DFT results

| compound | symmetry | method | result | measured |
|---|---|---|---|---|
| La2NiAuZn | P21/m | r2SCAN | energy above hull 25 meV/atom; cohesive energy 4.03 eV/atom; states at Fermi level 0.87 per eV per atom; unenhanced Sommerfeld coefficient 10.25 mJ/(mol K²); density 8.65 g/cm³; formation energy with spin-orbit coupling -0.564 eV/atom | - |
| cubic Ti3TaN | Pm-3m | r2SCAN | energy above hull 77 meV/atom; cohesive energy 6.16 eV/atom; states at Fermi level 0.52 per eV per atom; unenhanced Sommerfeld coefficient 6.10 mJ/(mol K²); density 7.79 g/cm³; formation energy with spin-orbit coupling -0.801 eV/atom | - |
| Sc2CuZn | P4/mmm | r2SCAN | energy above hull 10 meV/atom; cohesive energy 3.68 eV/atom; states at Fermi level 0.65 per eV per atom; unenhanced Sommerfeld coefficient 6.12 mJ/(mol K²); density 5.13 g/cm³ | - |
| tetragonal Cu2Ag7 | I4/mmm | r2SCAN | energy above hull 57 meV/atom; cohesive energy 3.04 eV/atom; states at Fermi level 0.26 per eV per atom; unenhanced Sommerfeld coefficient 5.58 mJ/(mol K²); density 10.19 g/cm³ | - |
| cubic NaIr4P12 | Im-3 | r2SCAN | energy above hull 25 meV/atom; cohesive energy 4.84 eV/atom; states at Fermi level 0.47 per eV per atom; unenhanced Sommerfeld coefficient 18.9 mJ/(mol K²); density 7.32 g/cm³; formation energy with spin-orbit coupling -0.702 eV/atom | - |
| cubic ScCoPdZn | F-43m | r2SCAN | energy above hull 99 meV/atom; cohesive energy 4.04 eV/atom; states at Fermi level 0.35 per eV per atom; unenhanced Sommerfeld coefficient 3.28 mJ/(mol K²); density 7.75 g/cm³ | - |
| tetragonal ScW2Mo3 | P4/mmm | r2SCAN | energy above hull 81 meV/atom; cohesive energy 6.07 eV/atom; states at Fermi level 0.72 per eV per atom; unenhanced Sommerfeld coefficient 10.20 mJ/(mol K²); density 11.74 g/cm³; formation energy with spin-orbit coupling 0.084 eV/atom | - |
| bcc Be | - | r2SCAN | energy above hull 99 meV/atom; cohesive energy 3.70 eV/atom; states at Fermi level 0.11 per eV per atom; unenhanced Sommerfeld coefficient 0.27 mJ/(mol K²); density 1.92 g/cm³ | density = 1.806 g/cm³ (bcc, 1523 K); Be (P63/mmc): cohesive energy = 3.36 eV per atom (heat of atomization), Sommerfeld coefficient = 0.171 mJ/(mol K²) |
| tetragonal Ca2IrIn8 | P4/mmm | r2SCAN | energy above hull 14 meV/atom; cohesive energy 3.19 eV/atom; states at Fermi level 0.37 per eV per atom; unenhanced Sommerfeld coefficient 9.5 mJ/(mol K²); density 7.44 g/cm³; formation energy with spin-orbit coupling -0.415 eV/atom | - |
| monoclinic Zn2InGa8 | Cm | r2SCAN | energy above hull 64 meV/atom; cohesive energy 2.49 eV/atom; states at Fermi level 0.30 per eV per atom; unenhanced Sommerfeld coefficient 7.9 mJ/(mol K²); density 6.41 g/cm³ | - |
| orthorhombic Zr2GaP | Cmcm | r2SCAN | energy above hull 0.0 meV/atom; cohesive energy 5.54 eV/atom; states at Fermi level 0.39 per eV per atom; unenhanced Sommerfeld coefficient 3.68 mJ/(mol K²); density 6.20 g/cm³ | - |
| orthorhombic Th2CoC | Cmcm | r2SCAN | energy above hull 9 meV/atom; cohesive energy 6.35 eV/atom; states at Fermi level 0.58 per eV per atom; unenhanced Sommerfeld coefficient 5.44 mJ/(mol K²); density 11.24 g/cm³; formation energy with spin-orbit coupling -0.313 eV/atom | - |